First-principles data

r2SCAN+D3(BJ) run on WTi₂ReS₈ in Pmm2 finished: conventional cell volume (Z = 1) = 219.2 Å³
PBE run on Hf₃Mn₂Cu₉P₇ in Amm2 finished: conventional cell volume = 584.2 Å³, number of atoms in the cell = 42
PBEsol run on Mo₂IrCu in Fmmm finished: conventional cell volume = 223.5 Å³, number of atoms in the cell = 16, volume per atom = 13.97 Å³
PBEsol run on Sn₂HfO₄ in P4₂/mbc finished: conventional cell volume (28 atoms) = 475.8 Å³, volume per atom = 16.99 Å³
PBE run on TaRuCoAl in P4mm finished: conventional cell volume = 56.26 Å³, number of formula units Z = 1, volume per atom = 14.07 Å³
r2SCAN run on Hf₅In₁₁ in P4mm finished: conventional cell volume (16 atoms) = 349.3 Å³, volume per atom = 21.83 Å³
EAM (force field) run on TiTaWAl in F4̄3m finished: conventional cell volume (16 atoms) = 283.7 Å³
GFN1-xTB (tight binding) run on BiTe in P3̄m1 finished: conventional cell volume (12 atoms) = 371.2 Å³
PBEsol run on Zn₂GeSiN₄ in Pc finished: conventional cell volume (16 atoms) = 173.3 Å³
PBEsol run on BaSrZr₂O₆ in I4̄2m finished: conventional cell volume = 283.2 Å³, number of atoms in the cell = 20
r2SCANh run on Ba35GdGe16O4 in Pm finished: conventional cell volume (56 atoms) = 2008 Å³, volume per atom = 35.86 Å³
PET-OMat-S (machine-learned potential) run on TaV₂Ni₆Zn₃ in Cmmm finished: conventional cell volume (24 atoms) = 297.3 Å³, volume per atom = 12.39 Å³